Formula & Space group & Theory & Magnetic moment [μB/formula unit] \\
\hline
Tl2Si3O7 & P-421m & r²SCAN & 0.00 \\